First-principles data

Ca4Pd3Zn (Pmm2)
functional: r²SCAN
ε_1 at 633 nm: -6.4
imaginary part of the dielectric function at 633 nm: 12

tetrataenite (NiFe), -1.5% uniaxial deformation along [100]
functional: GGA-PBEsol
wavenumber of the lowest-lying optical phonon at the Brillouin zone centre (negative if imaginary): 212.9 cm⁻¹

Sr6N2Te3 (I4/mmm), temperature: 300 K
functional: r2SCAN+rVV10
phonon thermal conductivity along the a axis: 2.5 W/m-K
κ_L along b: 2.5 W/m-K
c-axis lattice thermal conductivity: 1.3 W/m-K

Na2MnSnS4 (C2)
functional: r2SCAN+rVV10
E_hull: 44 meV/atom
E_coh per atom: 3.71 eV atom⁻¹
D_calc: 3.16 g/cm³
ΔE_f with SOC: -1.020 eV atom⁻¹

Rh2PtNiAl4 (R-3m), +1.5% shear strain between [1-100] and [0001]
functional: HSEsol
density of states N(E) averaged over approximately E_F ± 0.2 eV: 0.383 states/eV per atom
strain energy E_s: -1.232 meV/atom
shearing stress: -1.916 GPa

SmYS2I2 (Pmm2)
functional: r2SCAN+rVV10
electron effective mass along the a axis: 0.81 m_0
m_e* along b: 1.2 m_0
electron effective mass along c: 2.2 m_0

3R-NbS2, +3% uniaxial deformation along [11-20]
functional: rev-vdW-DF2
V/N: 19.4 Å³ per atom

NdZnSn (P6_3/mmc)
functional: r²SCAN
ħω_p: 2.13 eV
Fermi velocity v_F (rms): 4.84 ×10⁵ m/s
ρ·λ: 55.8 ×10⁻¹⁶ Ω m²
lowest plasma frequency ω_p: 1.42 eV
largest principal value of ω_p: 2.41 eV
electrical resistivity times electron mean free path (ρ·λ) for transport along the best axis: 45.2 ×10⁻¹⁶ Ω m²

BaSr2Ti2GeO9 (P4/mmm)
functional: r2SCAN+rVV10
formation energy: -3.19 eV atom⁻¹

Ba2InGaO5 (Cmc2_1)
functional: HSE
computed minimum vertical gap between the valence and conduction bands: 3.75 eV
bandgap calculated with spin–orbit coupling (SOC): 3.71 eV

Ti5MoC3N3 (P3m1)
functional: HISS
computed energy band gap: 0.00 eV

Cd6ZnS2Se5 (R3m), substitutional Ga on the Cd site (Ga_{Cd}) (site 1 of 6), substituted fraction x = 1/24
functional: GGA-PBEsol
remark: doubtful
substitution energy E_sub: 0.58 eV